{"formula": "GdFeO3-type BaZrS₃", "case": "hydrogen at an interstitial site (Hᵢ), in the growth limit that most favours this defect", "xc": "r2SCAN+rVV10 with HSE06 band edges", "formation energy with the Fermi level at midgap [eV]": 0.64}
{"formula": "delta′-SrSiO₃", "sg": "P2₁/c", "case": "oxygen vacancy (V_O), 4e site, x = 0.4, y = 0.63, z = 0.55, in the growth limit that most favours the defect", "xc": "r2SCAN with HSE06 band edges", "remark": "further charges may be stable", "formation energy with the Fermi level at midgap [eV]": 0.54}
{"formula": "CdZnTe₂", "sg": "Cm", "case": "fluorine incorporated on the tellurium sublattice (F_Te), Wyckoff position 2a at (0.68, 0, 0.53), chemical potentials most favourable to the defect", "xc": "r2SCAN+rVV10 with HSE06 band edges", "formation energy with the Fermi level at midgap [eV]": 1.56}
{"formula": "Mg₂Cd₃Se₅", "sg": "I4̄m2", "case": "selenium vacancy (V_Se), 2c site (0, 0.5, 0.25), most favorable growth conditions for this defect", "xc": "r2SCAN+rVV10 with HSE06 band edges", "formation energy with the Fermi level at midgap [eV]": 1.46}
{"formula": "Mg₂HgZnS₄", "sg": "I4̄2m", "case": "nitrogen incorporated on the sulfur sublattice (N_S), in the growth limit that most favours this defect", "xc": "r2SCAN with HSE06 band edges", "formation energy with the Fermi level at midgap [eV]": 3.63}
{"formula": "beta-Cs₂SO₄", "case": "barium incorporated on the cesium sublattice (Ba_Cs), 4c site (0.01, 0.25, 0.2), most favorable growth conditions for this defect", "xc": "r2SCAN with HSE06 band edges", "remark": "further charges may be stable", "formation energy with the Fermi level at midgap [eV]": -0.01}
{"formula": "Mg₄Te₃S", "sg": "Pmn2₁", "case": "tellurium vacancy (V_Te), Wyckoff position 2a at (0, 0.16, 0.61), chemical potentials most favourable to the defect", "xc": "r2SCAN+rVV10 with HSE06 band edges", "remark": "further charges may be stable", "formation energy with the Fermi level at midgap [eV]": 1.54}
{"formula": "Hf₂ON₂", "sg": "I4/mmm", "case": "hydrogen at an interstitial site (Hᵢ), in the growth limit that most favours this defect", "xc": "r2SCAN with HSE06 band edges", "formation energy with the Fermi level at midgap [eV]": 1.15}
{"formula": "Cu₂HgGeTe₂Se₂", "sg": "C2", "case": "copper vacancy (V_Cu), in the growth limit that most favours this defect", "xc": "r2SCAN+rVV10 with HSE06 band edges", "formation energy with the Fermi level at midgap [eV]": 0.18}
{"formula": "RhSnS", "sg": "P21/c", "case": "S vacancy, in the growth that favours it most", "xc": "r2SCAN with HSE06 band edges", "remark": "further charges may be stable", "formation energy with the Fermi level at midgap [eV]": 2.06}
{"formula": "Bi₂Ge₂S₅", "sg": "P3̄m1", "case": "bismuth vacancy (V_Bi), in the growth limit that most favours this defect", "xc": "r2SCAN+rVV10 with HSE06 band edges", "remark": "further charges may be stable; By its imaginary polar vibration the perfect crystal would distort at 0 K, and these numbers are for the undistorted form", "formation energy with the Fermi level at midgap [eV]": -0.38}
{"formula": "CuP₁₀", "sg": "P1̄", "case": "hydrogen at an interstitial site (Hᵢ), in the growth limit that most favours this defect", "xc": "r2SCAN+rVV10 with HSE06 band edges", "formation energy with the Fermi level at midgap [eV]": 1.44}
{"formula": "SnSiSe₃", "sg": "P2₁/c", "case": "antisite silicon on the selenium sublattice (Si_Se), 4e site, x = 0.51, y = 0.72, z = 0.81, in the growth limit that most favours the defect", "xc": "r2SCAN+rVV10 with HSE06 band edges", "remark": "further charges may be stable", "formation energy with the Fermi level at midgap [eV]": 1.72}
{"formula": "hexagonal perovskite Ba₅Ta₄O₁₅", "case": "potassium incorporated on the barium sublattice (K_Ba), Wyckoff position 1a at (0, 0, 0), chemical potentials most favourable to the defect", "xc": "r2SCAN with HSE06 band edges", "remark": "further charges may be stable", "formation energy with the Fermi level at midgap [eV]": -0.03}
{"formula": "ScIn(BO₃)₂", "sg": "R3̄", "case": "antisite indium on the scandium sublattice (In_Sc), in the growth limit that most favours this defect", "xc": "r2SCAN with HSE06 band edges", "remark": "further charges may be stable", "formation energy with the Fermi level at midgap [eV]": 0.07}
{"formula": "SrGaAlS₄", "sg": "P4/nbm", "case": "fluorine incorporated on the sulfur sublattice (F_S), in the growth limit that most favours this defect", "xc": "r2SCAN with HSE06 band edges", "formation energy with the Fermi level at midgap [eV]": 0.79}